Simulation summary

HfIr3Zn2 (Cmmm, No. 65) by DFT (r2SCAN) -> mean Bader charge on hafnium atoms 1.85 e, mean Bader charge on iridium atoms -0.99 e, mean Bader charge on zinc atoms 0.55 e
Eu3Pd2Sn2 (Pbcm, No. 57) by DFT (r2SCAN) -> mean Bader charge on europium atoms 1.24 e, mean Bader charge on palladium atoms -1.03 e, mean Bader charge on tin atoms -0.84 e